Simulation summary

InBr (Cmcm); the Wannier-Mott model (on r2SCAN's masses and permittivity); theoretical exciton binding energy included in the optical gap: 0.03 eV
Sr₇NbSi₂N₉ (P2₁/m, monoclinic); the Wannier-Mott model (on r2SCAN's masses and permittivity) (remark: by the Wannier-Mott model); theoretical exciton binding energy included in the optical gap: 0.20 eV